First-principles data

[rev-vdW-DF2] rhombohedral TaHSe in R-3m: unit cell volume (hexagonal axes, 18 atoms) = 262.1 Å³
[r2SCAN+rVV10] monoclinic CrPTeS3 in C2/m: unit cell volume = 559.0 Å³, number of atoms in the cell = 24
[r²SCAN] Y2IrNiAl in Imm2: unit cell volume = 194.5 Å³, number of atoms in the cell = 10
[r²SCAN] monoclinic Pd4CuBi in C2/m: unit cell volume = 192.0 Å³, number of atoms in the cell = 12
[r²SCAN] AgTiO(AsO4) in C2/c: unit cell volume = 394.9 Å³, number of formula units Z = 4
[r²SCAN] monoclinic BaY2SnSe6 in P2_1/m: unit cell volume = 563.4 Å³, number of formula units Z = 2, volume per atom = 28.17 Å³
[r²SCAN] monoclinic Ag3MgF6 in P2_1/c: unit cell volume (20 atoms) = 266.6 Å³, volume per atom = 13.33 Å³
[GGA-PBEsol] trigonal Ti3TaIn2C2 in P3m1: unit cell volume (8 atoms) = 118.2 Å³, volume per atom = 14.77 Å³
[r²SCAN] orthorhombic Li4CuNCl2 in Immm: unit cell volume (Z = 2) = 249.1 Å³
[GGA-PBEsol] rhombohedral LiCuNb2Se6 in R3: unit cell volume (hexagonal axes, Z = 3) = 605.6 Å³
[GGA-PBEsol] monoclinic AlGaSb2 in Cm: unit cell volume = 925.8 Å³, number of formula units Z = 8
[r²SCAN] rhombohedral Ba2Sr2Pd2Au in R3m: unit cell volume (hexagonal axes, Z = 3) = 678.1 Å³
[GGA-PBE] hexagonal NaCuSn in P6_3/mmc: unit cell volume = 121.8 Å³, number of atoms in the cell = 6
[r2SCAN+rVV10] CrVO4-type thallium(III) phosphate: unit cell volume (Z = 4) = 308.9 Å³, volume per atom = 12.87 Å³
[r²SCAN] Sr2CdO3 in Immm: unit cell volume (Z = 2) = 188.1 Å³, volume per atom = 15.67 Å³
[r2SCAN+rVV10] trigonal Hf2Zr2SSe7 in P3m1: unit cell volume (12 atoms) = 300.7 Å³
[r²SCAN] monoclinic Cs5KAsI3 in P2_1/m: unit cell volume (80 atoms) = 4300 Å³
[r²SCAN] hexagonal Th7Os3 in P6_3mc: unit cell volume = 551.4 Å³, number of atoms in the cell = 20
[SevenNet-l3i5 (machine-learned potential)] InSeO3F in P21/m: unit cell volume = 189.3 Å³, number of atoms in the cell = 12
[r²SCAN] orthorhombic Cu2Cd2O5 in Fdd2: unit cell volume (Z = 8) = 824.4 Å³, volume per atom = 11.45 Å³
[HSE] rhombohedral RhAl3S6 in R-3: unit cell volume (hexagonal axes, 30 atoms) = 520.6 Å³
[MACE-MPA-0 (machine-learned potential)] hexagonal TiWN2 in P-6m2: unit cell volume (4 atoms) = 39.12 Å³, volume per atom = 9.781 Å³
[MACE-MPA-0+D3(BJ) (machine-learned potential)] Li3SbO4 in P-43m: unit cell volume = 152.2 Å³, number of atoms in the cell = 8
[GGA-PBEsol] monoclinic Ni2PdSb4 in C2/m: unit cell volume (Z = 2) = 270.4 Å³
[r2SCAN+rVV10] monoclinic NiBi3Te in P2_1/m: unit cell volume = 281.3 Å³, number of formula units Z = 2, volume per atom = 28.13 Å³
[vdW-DF2] delta-yttrium sulfide in P2_1/m: unit cell volume = 762.0 Å³, number of formula units Z = 6, volume per atom = 25.40 Å³
[HSE06+D3] layered lithium cobalt oxide: unit cell volume (hexagonal axes, Z = 3) = 91.68 Å³
[r²SCAN] KNiO6I in P312: unit cell volume (9 atoms) = 129.0 Å³
[r2SCAN+SOC] orthorhombic Ta3NbV4Al4 in Pmm2: unit cell volume (12 atoms) = 184.9 Å³
[r²SCAN] KNb3S6 in P6322: unit cell volume (Z = 2) = 483.8 Å³
[r²SCAN] tetragonal Ni5GeAs in P4/mmm: unit cell volume = 83.44 Å³, number of formula units Z = 1
[r2SCAN+U] rhombohedral CoRh3O6 in R-3m: unit cell volume (hexagonal axes, 120 atoms) = 1296 Å³, volume per atom = 10.80 Å³